The (1 1 0) surface of orthorhombic VCsOF3 [Pbam, No. 55] was studied in r2SCAN+rVV10, where its surface χ (semilocal DFT) equals 3.09 eV and its depth of the valence band maximum below the vacuum level in semilocal DFT equals 5.00 eV.